Au2Cu6Mn (C2/m) by r²SCAN → computed band-gap energy (incl. SOC) 0.00 eV